We ran r2SCAN meta-GGA on Nb2NiSi2 [Cm] and found that its volume of the conventional unit cell is 435.3 Å³ and its number of formula units Z is 6.
When YHfB4 [Immm] is calculated with SevenNet-0 (machine-learned potential), the volume of the conventional unit cell is 130.6 Å³, the number of atoms in the cell is 12 and the volume per atom is 10.88 Å³.
We ran PET-MAD-S 1.6 (machine-learned potential) on ZrWTi2C4 [I-4m2] and found that its volume of the unit cell (Z = 2) is 174.0 Å³.
When IrSbTe [Pca21] is calculated with PET-OMat-S (machine-learned potential), the unit cell volume is 271.7 Å³, the number of formula units Z is 4 and the volume per atom is 22.64 Å³.
When RbTlAu2I4 [I222] is calculated with HSE06 hybrid DFT, the unit cell volume is 697.5 Å³ and the number of atoms in the cell is 16.
When CaZnSi2As4 [I-4] is calculated with r2SCAN meta-GGA, the cell volume (Z = 2) is 383.7 Å³ and the volume per atom is 23.98 Å³.
We ran MACE-MPA-0 (machine-learned potential) on GaAl4N2As3 [I-4m2] (remark: doubtful: it relaxed to a cell whose proportions differ from the given one's by over 8%) and found that its volume of the unit cell (Z = 2) is 352.7 Å³.
We ran DFT (PBEsol) on BaBiO3 [P-1] and found that its unit cell volume is 163.8 Å³, its number of atoms in the cell is 10 and its volume per atom is 16.38 Å³.